Computed values

Crystal; Method; Remark; Result
glassy SiAlOxNy (Si:Al = 60:40, O:N = 68:32); r²SCAN+rVV10; a learned potential made the glass; "mean Born charge (Al) 2.79 e; mean Born charge (N) -2.15 e; mean Born charge (O) -1.84 e; mean Born charge (Si) 3.16 e"
glassy Hf₀.₇Zr₀.₂Al₀.₁O₁.₉₅; r²SCAN+rVV10; a learned potential made the glass; "mean Born charge (Al) 3.00 e; mean Born charge (Hf) 4.98 e; mean Born charge (O) -2.47 e; mean Born charge (Zr) 5.10 e"
glassy Si₀.₈₅Ca₀.₁₅O₁.₈₅; r²SCAN+rVV10; a learned potential made the glass; "mean Born charge (Ca) 2.32 e; mean Born charge (O) -1.65 e; mean Born charge (Si) 3.20 e"
amorphous Hf76Y18La6 oxynitride with 24% N; r²SCAN+rVV10; a learned potential made the glass; "mean Born charge (Hf) 4.77 e; mean Born charge (La) 4.34 e; mean Born charge (N) -3.16 e; mean Born charge (O) -2.59 e; mean Born charge (Y) 3.90 e"
amorphous Hf82Lu18 oxynitride with 50% N; r²SCAN+rVV10; a learned potential made the glass; "mean Born charge (Hf) 4.81 e; mean Born charge (Lu) 3.78 e; mean Born charge (N) -3.33 e; mean Born charge (O) -2.72 e"
amorphous La54Hf46 oxide; r²SCAN+rVV10; a learned potential made the glass; "mean Born charge (Hf) 4.74 e; mean Born charge (La) 4.15 e; mean Born charge (O) -2.56 e"
glassy Si-H-N-C (28 at.% H, 28 at.% N and 11 at.% C, balance Si, density 2.725 g/cm³); r²SCAN+rVV10; a learned potential made the glass; "mean Born charge (C) -1.99 e; mean Born charge (H) -0.14 e; mean Born charge (N) -2.56 e; mean Born charge (Si) 2.96 e"
glassy Si₀.₅Al₀.₂₉Zr₀.₂₁O₁.₈₅₅; r²SCAN+rVV10; a learned potential made the glass; "mean Born charge (Al) 2.80 e; mean Born charge (O) -1.84 e; mean Born charge (Si) 3.35 e; mean Born charge (Zr) 4.44 e"
glassy Hf₀.₄₄Zr₀.₄Y₀.₁₆O₁.₉₂; r²SCAN+rVV10; a learned potential made the glass; "mean Born charge (Hf) 5.04 e; mean Born charge (O) -2.53 e; mean Born charge (Y) 3.92 e; mean Born charge (Zr) 5.03 e"
glassy SrBAlSiOxNy (Sr:B:Al:Si = 31:28:23:18, O:N = 58:42); r²SCAN+rVV10; a learned potential made the glass; "mean Born charge (Al) 2.56 e; mean Born charge (B) 1.84 e; mean Born charge (N) -2.18 e; mean Born charge (O) -1.94 e; mean Born charge (Si) 3.07 e; mean Born charge (Sr) 2.45 e"
amorphous Si63Ca37 oxide; r²SCAN+rVV10; a learned potential made the glass; "mean Born charge (Ca) 2.34 e; mean Born charge (O) -1.73 e; mean Born charge (Si) 3.10 e"
amorphous Hf48Sr22La20Ba10 oxide; r²SCAN+rVV10; a learned potential made the glass; "mean Born charge (Ba) 2.78 e; mean Born charge (Hf) 4.57 e; mean Born charge (La) 4.07 e; mean Born charge (O) -2.43 e; mean Born charge (Sr) 2.52 e"